DFT results

Within r²SCAN+rVV10 with HSE06 band edges, a sulfur atom occupying a chlorine lattice site (SCl) in tungsten(VI) dichloride dioxide (WO2Cl2) [Pmc21, no. 26] (remark: further charges may be stable) is found to have an E(3+/+) - E_VBM of 1.55 eV, an E_CBM - E(3+/+) of 1.65 eV, an E(+/-) - E_VBM of 2.04 eV and an E_CBM - E(+/-) of 1.15 eV.